DFT results

compound & symmetry & case & functional & result & experiment \\
\hline
chalcopyrite Ga$_2$AsP & #122 & neutral v$_\text{As}$ defect, under arsenic-rich conditions & r2SCAN meta-GGA & defect formation energy without geometry optimisation 4.21 eV; change in total magnetic moment 1 μB & - \\
TiVSi & #129 & -2% [100] uniaxial strain & r2SCAN+rVV10 & density of states within about 0.2 eV of the Fermi energy 0.502 states/eV per atom & - \\
K$_3$Sr$_2$RuO$_6$ & #12 & - & r2SCAN shifted to the HSE06 gap & n$_∞$ 1.97; ε$_{inf}$ 3.87; refractive index at 589 nm 2.05; optical anisotropy Δn in the long-wavelength limit 0.053; double refraction for 589 nm light 0.067; Abbe number 13 & - \\
Li$_3$PaTi$_4$O$_{12}$ & #204 & - & r2SCAN+SOC & valence-band split-off energy 0.022 eV; spin-orbit-induced spin splitting in the valence band 0.00 meV; valence-band spin-splitting constant 0.00 eV Å; conduction-band spin splitting 0.00 meV; spin-splitting coefficient α for conduction electrons 0.00 eV Å & - \\
Ba$_2$LaBiO$_6$ & #14 & - & r2SCAN meta-GGA & effective hole mass parallel to b 3.8 m_e; m$_h$* (6° from a) 4.3 m_e; effective mass of holes at 6° to the ab-plane normal 9.2 m_e & - \\
alpha-Ge$_3$N$_4$ & - & - & HSE06 hybrid DFT & calculated VBM–CBM gap 3.80 eV & - \\
Pd$_3$Si$_4$ & #12 & biaxial ε$_∥$ = +3%, (100) plane & r2SCAN meta-GGA & d$_{max}$ from Pd to its first coordination shell 2.756 angstrom; strain perpendicular to the (100) plane -3.138 % & - \\
pseudocubic Si3P4 & P-43m & C on P's site, in the growth that favours it most & r2SCAN with HSE06 band edges & defect formation energy ΔH$_D$,q (q = 0, E$_F$ = E$_V$) 2.08 eV; defect formation energy ΔH$_D$,q (q = -1, E$_F$ = E$_V$) 2.69 eV & - \\
LaY$_2$Pd & #63 & - & r2SCAN meta-GGA & plasma frequency ω$_p$ 2.40 eV; rms Fermi velocity ⟨v_F²⟩^(1/2) 2.71 ×10⁵ m/s; ρ$_{0λ}$ product 25.0 ×10⁻¹⁶ Ω m²; minimum plasma frequency 2.07 eV; largest intraband plasma frequency 2.64 eV; resistivity–mean free path product along the best axis 21.8 ×10⁻¹⁶ Ω m² & - \\
cristobalite-type GeO$_2$ & #92 & shear strain of +3.6% between the [100] and [001] directions & HSE06+BSE & lowest direct exciton binding energy 0.968 eV; index of refraction at 589 nm (excitons included) 1.733 & unstrained GeO2 (amorphous): refractive index 1.607 (at 589 nm) \\
Pd$_2$PtSe$_3$ & #135 & neutral v$_\text{Se}$ defect, under selenium-rich conditions & r2SCAN meta-GGA & defect formation energy 3.13 eV & - \\
Ba8IrAg2Au & P2/m & - & r2SCAN meta-GGA & mean net atomic charge of Ba from Bader analysis 0.89 e; mean net atomic charge of Ir from Bader analysis -2.23 e; mean net atomic charge of Ag from Bader analysis -1.59 e; mean net atomic charge of Au from Bader analysis -1.74 e & - \\